When Hf2NbSi2Ge (space group Cmmm) is calculated with DFT-r2SCAN, the unit cell volume is 206.5 Å³ and the number of formula units Z is 2. When UIr3 (space group Pm-3m) is calculated with rSCAN, the unit cell volume (Z = 1) is 65.43 Å³. We ran DFT-r2SCAN on Li7Nb9O18 (space group Cm) and found that its conventional cell volume (Z = 2) is 701.8 Å³. We ran DFT-r2SCAN on Hf2Au3Rh (space group P4mm) and found that its unit-cell volume (Z = 1) is 106.6 Å³. When Cs3KLiInSn3 (space group Cc) is calculated with DFT-r2SCAN, the conventional cell volume (Z = 4) is 1537 Å³. When ordered PbZr0.5Ti0.5O3 (space group Amm2) is calculated with DFT-PBEsol, the volume of the conventional unit cell (20 atoms) is 269.4 Å³. We ran DFT-HSE06 on Zr6NiInGa (space group P-6) and found that its volume of the unit cell is 186.7 Å³ and its number of formula units Z is 1. When magnesium telluride (space group P4/nmm) is calculated with HSE06+D3, the conventional cell volume is 108.8 Å³ and the number of atoms in the cell is 4. When kesterite copper zinc tin sulfide is calculated with PET-OMat-S (machine-learned potential), the conventional cell volume (16 atoms) is 325.5 Å³. When Mg3Zn3GeO8 (space group C2/m) is calculated with r2SCAN+D3(BJ)-ATM, the volume of the unit cell is 298.7 Å³ and the number of formula units Z is 2. We ran r2SCAN+rVV10 on B2As (space group Fddd) and found that its unit cell volume is 1837 Å³, its number of atoms in the cell is 144 and its volume per atom is 12.76 Å³. When Mg2CdPt3Zn2 (space group Immm) is calculated with SevenNet-0 (machine-learned potential), the volume of the unit cell is 256.6 Å³ and the number of formula units Z is 2. When YScSb2 (space group P4/mmm) is calculated with PET-OMAD-S (machine-learned potential), the unit-cell volume is 106.6 Å³ and the number of formula units Z is 1. We ran DFT-PBE on pyrite-type palladium disulfide (space group Pa-3) and found that its unit cell volume (Z = 4) is 211.1 Å³. We ran DFT-r2SCAN on ScNb3S5 (space group P1) and found that its unit cell volume is 164.2 Å³, its number of atoms in the cell is 9 and its volume per atom is 18.24 Å³. We ran DFT-r2SCAN on Co3Ni2Rh2 (space group C2/m) and found that its cell volume V (Z = 2) is 164.8 Å³.